First-principles data

Formula, Space group, System, Method, Remark, ΔH_f [eV atom⁻¹]
BaSnF6, R-3m, -, r2SCAN, -, -3.4
TeSeO4, "Ima2, no. 46", -, HSE06, -, -0.8
Cu2GeSiAs4, "I-4, no. 82", -, r2SCAN, -, 0.0
FePdPt2O6, "Cmmm, no. 65", -, r2SCAN+U, -, -0.9
Ti7MoN8, "Fm-3m, no. 225", -, r2SCAN, -, -1.7
V2(OH)2C, "C2/m, no. 12", -, r2SCAN+D4, -, -1.2
Ru2VO7, "Pnma, no. 62", -, r2SCAN+rVV10, -, -1.6
Cu2GaBSeS3, "Cc, no. 9", -, PET-MAD-S 1.6 (machine-learned potential), -, -0.5
Ce2Co2Si3Ge3, "C2, no. 5", -, HSE06, -, -0.6
SrCa3V4O12, "Pm, no. 6", -, r2SCAN+U, -, -2.9
As2S1.5Se1.5, "P2_1/c, no. 14", random alloy, r2SCAN+rVV10, -, -0.2
C9H12N2O5, C2, -, r2SCAN+rVV10, -, -0.4
Mg2PoSe, I-42d, -, r2SCAN+rVV10, -, -1.1
Tl2SnCl2F4, "C2/m, no. 12", -, r2SCAN+rVV10, -, -2.1
Tl2PbSiTe4, "I-42m, no. 121", -, r2SCAN+rVV10, -, -0.3
CsCrW2O8, "P-3m1, no. 164", -, r2SCAN+U, -, -2.3
Sc4As3Se, Pm-3m, -, SevenNet-l3i5 (machine-learned potential), -, -1.5
InCu4Sn, F-43m, -, WC, doubtful: it includes the strain energy of another functional's geometry, 0.0
InTaTe4, "P2/c, no. 13", -, r2SCAN+D3(BJ)-ATM, -, -0.2
K2NaCoF6, "Immm, no. 71", -, r2SCAN+U, -, -2.8
Eu7H12Br2, "P-6, no. 174", -, r2SCAN, -, -0.9
SrPt2Ag3, P6/mmm, -, SevenNet-l3i5 (machine-learned potential), -, -0.3
MoCrC, Pna21, -, r2SCAN, -, 0.0
RaS2, C2/c, -, HSE06, -, -1.5
Zr2AsN, "P6_3/mmc, no. 194", -, r2SCAN, -, -1.5
TlCaO2Cl, "P2_1/m, no. 11", -, r2SCAN, -, -1.8
RbCaInF6, "Imma, no. 74", -, r2SCAN, -, -3.3
GeAsTe3, "P2_1/m, no. 11", -, r2SCAN+rVV10, -, 0.0
ScYN2, "Pmmn, no. 59", -, BLYP, doubtful: it includes the strain energy of another functional's geometry, -2.0
ytterbium(II) bromide (YbBr2), "Pbcn, no. 60", -, r2SCAN+rVV10, -, -2.2
MgGeAsP, "I2_12_12_1, no. 24", -, r2SCAN+D3(BJ), -, -0.4
Nb6MoRh, "I4/mmm, no. 139", -, r2SCAN, -, -0.2